With r2SCAN+U, we obtain for orthorhombic yttrium manganite in Pnma (300 K) a lattice thermal conductivity (a) of 5.0 W/(m K), a lattice thermal conductivity (b) of 6.6 W/(m K) and a lattice thermal conductivity (c) of 5.9 W/(m K).
With r2SCAN+U, we obtain for PbFeP2O7 in P21/c (at 600 K) a lattice thermal conductivity of 0.93 W/(m K), an isotopically pure lattice thermal conductivity of 0.93 W/(m K), a lattice thermal conductivity in 100 nm grains of 0.89 W/(m K), a lattice thermal diffusivity of 0.34 mm²/s, an isochoric heat capacity of 2.75 MJ/(m³ K) and a heat capacity weighted anharmonic linewidth percent of frequency of 6.9.
With r2SCAN+rVV10, we obtain for orthorhombic NaLiTe in Pnma (300 K) a lattice thermal conductivity of 2.4 W/(m K), an isotopically pure lattice thermal conductivity of 2.4 W/(m K), a lattice thermal conductivity in 100 nm grains of 1.7 W/(m K), a lattice thermal diffusivity of 1.5 mm²/s, an isochoric heat capacity of 1.60 MJ/(m³ K) and a heat capacity weighted anharmonic linewidth percent of frequency of 2.7.
With r2SCAN, we obtain for M'-gadolinium tantalate (300 K) a lattice thermal conductivity (a) of 7.8 W/(m K), a lattice thermal conductivity (b) of 5.2 W/(m K) and a lattice thermal conductivity (c) of 8.0 W/(m K).
Calculations on triclinic ZnCo(PO<sub>4</sub>)(OH) in P-1 (300 K) with r2SCAN+U yield a lattice thermal conductivity (a) of 4.8 W/(m K), a lattice thermal conductivity (b) of 5.4 W/(m K) and a lattice thermal conductivity (c) of 3.4 W/(m K).
With r2SCAN, we obtain for cubic Mg<sub>3</sub>NF<sub>3</sub> in Pm-3m (600 K) a lattice thermal conductivity of 8.6 W/(m K), an isotopically pure lattice thermal conductivity of 8.7 W/(m K), a lattice thermal conductivity in 100 nm grains of 6.2 W/(m K), a lattice thermal diffusivity of 2.4 mm²/s, an isochoric heat capacity of 3.66 MJ/(m³ K) and a heat capacity weighted anharmonic linewidth percent of frequency of 5.1.
Calculations on rhombohedral GaCrV<sub>3</sub>Se<sub>8</sub> in R3m (600 K) with r2SCAN yield a lattice thermal conductivity (a) of 2.9 W/(m K), a lattice thermal conductivity (b) of 2.9 W/(m K) and a lattice thermal conductivity (c) of 2.9 W/(m K).
Calculations on La2RhCuAs2O2 in P-4m2 (at 300 K) with r2SCAN (remark: metallic, and in good metals electrons carry most of the heat; the lattice part leaves out scattering by electrons, so may be too high) yield a lattice thermal conductivity (a) of 3.1 W/(m K), a lattice thermal conductivity (b) of 3.1 W/(m K) and a lattice thermal conductivity (c) of 0.68 W/(m K).
Calculations on tetragonal MgP<sub>2</sub> in P4<sub>3</sub>2<sub>1</sub>2 (300 K) with r2SCAN yield a lattice thermal conductivity of 11 W/(m K), an isotopically pure lattice thermal conductivity of 11 W/(m K), a lattice thermal conductivity in 100 nm grains of 4.9 W/(m K), a lattice thermal diffusivity of 7.1 mm²/s, an isochoric heat capacity of 1.53 MJ/(m³ K) and a heat capacity weighted anharmonic linewidth percent of frequency of 0.91.
With r2SCAN, we obtain for monoclinic dysprosium tungstate in C2/c (300 K) a lattice thermal conductivity (a) of 2.0 W/(m K), a lattice thermal conductivity (b) of 1.8 W/(m K) and a lattice thermal conductivity (c) of 2.0 W/(m K).
With r2SCAN+U+rVV10, we obtain for monoclinic CsTi<sub>2</sub>Cl<sub>7</sub> in P2/c (600 K) a lattice thermal conductivity (a) of 0.38 W/(m K), a lattice thermal conductivity (b) of 0.68 W/(m K) and a lattice thermal conductivity (c) of 0.67 W/(m K).
Calculations on monoclinic K<sub>3</sub>VO(CO<sub>3</sub>)(O<sub>2</sub>)<sub>2</sub> in Cm (300 K) with r2SCAN yield a lattice thermal conductivity (a) of 0.77 W/(m K), a lattice thermal conductivity (b) of 0.95 W/(m K) and a lattice thermal conductivity (c) of 0.97 W/(m K).
With r2SCAN, we obtain for orthorhombic SrTcO<sub>3</sub> in Pnma (600 K) a lattice thermal conductivity (a) of 2.9 W/(m K), a lattice thermal conductivity (b) of 2.5 W/(m K) and a lattice thermal conductivity (c) of 2.8 W/(m K).
With r2SCAN, we obtain for tetragonal zinc germanium phosphide in P-4m2 (600 K) a lattice thermal conductivity of 23 W/(m K), an isotopically pure lattice thermal conductivity of 24 W/(m K), a lattice thermal conductivity in 100 nm grains of 9.9 W/(m K), a lattice thermal diffusivity of 11 mm²/s, an isochoric heat capacity of 2.02 MJ/(m³ K) and a heat capacity weighted anharmonic linewidth percent of frequency of 1.4.
Calculations on trigonal CaMg<sub>5</sub>As<sub>4</sub> in P-3m1 (300 K) with r2SCAN yield a lattice thermal conductivity of 2.3 W/(m K), an isotopically pure lattice thermal conductivity of 2.3 W/(m K), a lattice thermal conductivity in 100 nm grains of 1.7 W/(m K), a lattice thermal diffusivity of 1.3 mm²/s, an isochoric heat capacity of 1.73 MJ/(m³ K) and a heat capacity weighted anharmonic linewidth percent of frequency of 3.0.
Calculations on zinc blende indium antimonide in F-43m (300 K) with r2SCAN+rVV10 yield a lattice thermal conductivity of 16 W/(m K), an isotopically pure lattice thermal conductivity of 16 W/(m K), a lattice thermal conductivity in 100 nm grains of 5.6 W/(m K), a lattice thermal diffusivity of 14 mm²/s, an isochoric heat capacity of 1.16 MJ/(m³ K) and a heat capacity weighted anharmonic linewidth percent of frequency of 1.0. In experiments on InSb (F-43m), the thermal conductivity is 18 W/(m K) (1e+17 carriers per cm³, 273 K, n-type).